Computed values

| Crystal | Space group | Case | Method | Result |
|---|---|---|---|---|
| CaNi2As2 | I4/mmm | (001) surface, ending in Ca over As and, on the other side, ending in As over 2 Ni | r2SCAN | mean surface energy γ 0.90 J/m^2; mean direction-averaged surface stress (tensile positive) 0.8 N/m |
| rhombohedral RbTmO2 | R-3m, No. 166 | temp. 600 K | r2SCAN | median group velocity of heat-carrying phonons along the direction of highest thermal conductivity 2.0 km/s; median lifetime of phonons carrying heat along the best-conducting direction 3.5 ps |
| tetragonal La2Ni3AuSn4 | P-4m2, No. 115 | - | r2SCAN | ε_1 at 633 nm -0.67; optical dielectric constant (imaginary part, 633 nm) 16 |
| orthorhombic Sr2YAlTe5 | Cmc21, No. 36 | v_Al defect, in the growth limit that most favours this defect | r2SCAN+rVV10 with HSE06 band edges | formation energy E_f of the defect with charge +3 for a Fermi level at the top of the valence band 1.35 eV; formation energy E_f of the defect with charge +2 for a Fermi level at the top of the valence band 0.79 eV; formation energy E_f of the defect with charge +1 for a Fermi level at the top of the valence band 0.91 eV; formation energy E_f of the defect with charge 0 for a Fermi level at the top of the valence band 1.80 eV; formation energy E_f of the defect with charge -1 for a Fermi level at the top of the valence band 1.95 eV; formation energy E_f of the defect with charge -2 for a Fermi level at the top of the valence band 3.08 eV |